DFT results

compound	symmetry	functional	result
BaAg2SnS4	I222	hybrid DFT (HSE06)	unit cell volume (16 atoms) 410.7 Å³
anatase-type SnO2	I41/amd	DFT (PBEsol)	unit cell volume 165.4 Å³; number of formula units Z 4
HgSrNa₂As₂	Pmc2₁	DFT (r2SCAN)	unit cell volume 300.6 Å³; number of atoms in the cell 12
Cr₆ZrSi₆	P6/mmm	DFT (r2SCAN)	unit cell volume (Z = 1) 167.0 Å³; volume per atom 12.85 Å³
SnPd₄N₄	P-43m	DFT (PBEsol)	unit cell volume (Z = 1) 126.5 Å³
Ga₂PtNa	Fm-3m	DFT (r2SCAN)	unit cell volume (Z = 4) 252.8 Å³
Au₂Ag₂GeSb₃	P4/mmm	DFT (PBEsol)	unit cell volume (8 atoms) 175.3 Å³
NbPa₃S₄	R-3m	DFT (r2SCAN)	unit cell volume (hexagonal axes, 24 atoms) 472.8 Å³; volume per atom 19.70 Å³
ZrHf₂Si₃N₈	P1	DFT (PBEsol)	unit cell volume 161.4 Å³; number of formula units Z 1
AlHf₃C₂ MAX phase	-	DFT (r2SCAN)	unit cell volume 182.9 Å³; number of formula units Z 2; volume per atom 15.24 Å³
zinc indium telluride	P-42m	r2SCAN+rVV10	unit cell volume 234.3 Å³; number of formula units Z 1
beta-AuTi₃	Pm-3n	DFT (r2SCAN)	unit cell volume (Z = 2) 131.4 Å³
SnSrK₂I₆	P2/m	DFT (r2SCAN)	unit cell volume (20 atoms) 1077 Å³
CoCrO4	Cmmm	r2SCAN+U	unit cell volume 107.9 Å³; number of formula units Z 2
WSi₂C₃	P6₃mc	MS-PBEl	unit cell volume (Z = 2) 135.0 Å³
Cr₂₃C₆	Fm-3m	BLYP	unit cell volume 1213 Å³; number of formula units Z 4